First-principles data

| Crystal | Symmetry | System | Theory | Remark | Result |
|---|---|---|---|---|---|
| TiWRuC | P63mc | - | r²SCAN | - | N(E) within ~0.2 eV of E_F 0.621 states/eV per atom |
| Nb2CSn MAX phase | - | - | PBE | - | N(E) within ~0.2 eV of E_F 0.416 states/eV per atom |
| AuNiMn2Sb2 | R3m | P = 8 GPa | LAK | - | N(E) within ~0.2 eV of E_F 0.154 states/eV per atom; electron spin polarization in an energy window around E_F 98.21 %; largest single-site spin moment (m_max) 4.142 Bohr magnetons |
| titanium diselenide (TiSe2) | - | freestanding sheet, 2L, θ = 0°, Se aligned over a deeper Se atom | rev-vdW-DF2 | - | N(E) within ~0.2 eV of E_F 0.309 states/eV per atom |
| SnCa | Cmcm | - | r²SCAN | - | N(E) within ~0.2 eV of E_F 0.422 states/eV per atom; unscreened plasma energy averaged over polarisation directions 2.923 eV; direction-averaged ρλ 31.68 10⁻¹⁶ Ω m² |
| AgCuRu | P3m1 | - | PBEsol | - | N(E) within ~0.2 eV of E_F 0.951 states/eV per atom; average electron speed at the Fermi level 3.936 10⁵ m/s; Hill shear modulus 62.18 GPa; VRH-averaged elastic modulus E 168.4 GPa; C11 314.3 GPa; C12 187.2 GPa |
| Ga2CuCo | Fm-3m | - | PBE | - | N(E) within ~0.2 eV of E_F 0.519 states/eV per atom; average electron speed at the Fermi level 5.724 10⁵ m/s |
| AlCuRu | I4mm | - | r²SCAN | - | N(E) within ~0.2 eV of E_F 0.938 states/eV per atom; average electron speed at the Fermi level 3.082 10⁵ m/s; unscreened plasma energy averaged over polarisation directions 4.882 eV; in-plane Drude plasma frequency 5.150 eV; unscreened plasma frequency along c 4.296 eV; direction-averaged ρλ 7.657 10⁻¹⁶ Ω m² |
| titanium (Ti) | P6/mmm | (0001) in-plane biaxial strain of -1.5% | PBE | - | N(E) within ~0.2 eV of E_F 0.952 states/eV per atom; average electron speed at the Fermi level 2.549 10⁵ m/s |
| Lu | P63/mmc | - | LDA | - | N(E) within ~0.2 eV of E_F 1.649 states/eV per atom; average electron speed at the Fermi level 3.016 10⁵ m/s |
| W2Al3 | I4/mmm | - | PBEsol | - | N(E) within ~0.2 eV of E_F 0.486 states/eV per atom; Hill shear modulus 65.03 GPa; VRH-averaged elastic modulus E 172.2 GPa; C11 190.0 GPa; C12 165.7 GPa; C13 118.0 GPa |
| niccolite (nickel arsenide) | - | (11-20) in-plane biaxial strain of +2% | PBE | - | N(E) within ~0.2 eV of E_F 0.573 states/eV per atom; average electron speed at the Fermi level 5.802 10⁵ m/s; E(ε) − E(0) 5.890 meV/atom; ⟨σ_∥⟩ (tension positive) 3.130 GPa |
| WTaTi2N2 | P4mm | (110) surface plane, film thickness 4.3 Å | PBE | - | N(E) within ~0.2 eV of E_F 0.753 states/eV per atom |
| CrMoN2 | P-3m1 | +0.5% biaxial strain in the (10-10) plane | PBE | doubtful | N(E) within ~0.2 eV of E_F 0.692 states/eV per atom; average electron speed at the Fermi level 4.303 10⁵ m/s; E(ε) − E(0) 0.997 meV/atom; ⟨σ_∥⟩ (tension positive) 3.736 GPa |
| AlB2-type zirconium diboride | - | - | optB86b-vdW | - | N(E) within ~0.2 eV of E_F 0.104 states/eV per atom |
| hcp scandium | - | P = 3 GPa | PBE | - | N(E) within ~0.2 eV of E_F 1.917 states/eV per atom; average electron speed at the Fermi level 2.381 10⁵ m/s; unscreened plasma energy averaged over polarisation directions 3.975 eV; in-plane Drude plasma frequency 3.242 eV; unscreened plasma frequency along c 5.135 eV; direction-averaged ρλ 8.634 10⁻¹⁶ Ω m² |